DFT results

a model fitted to full electron-phonon transport (PBEsol, on bands fitted to HSE06's, with spin-orbit coupling) predicts that AgAl3As2Te2 [P-4m2] has an n-type PF_max (averaged over directions, model fitted to full electron-phonon matrix elements) of 15 μW/(cm K²).